Calculated properties

| formula | space group | theory | remark | result |
|---|---|---|---|---|
| CsRb₂Hg₂Br₇ | I4/mmm, tetragonal | HSE | - | calculated band gap 0.8 eV |
| SrCdO₂ | R3̄m, rhombohedral | SevenNet-l3i5 (machine-learned potential) | without LO-TO splitting | highest zone-center phonon frequency 411 cm⁻¹ |
| YScRuO₆ | P3̄1c, trigonal | r²SCAN | - | resistivity times mean free path along worst axis 65.7 ×10⁻¹⁶ Ω m²; spin polarisation of current 100 % |
| La₂Mn₃Cu₉Sb₇ | P6̄, hexagonal | PBEsol+DMFT at 600 K with a fixed double counting | - | magnetic ions' share of the states at the poorer edge of the gap by DMFT, taken as 0 if there is no gap or a wide band sets it 0.00 %; mean lasting moment of the Mn atoms by DMFT 3.81 μB |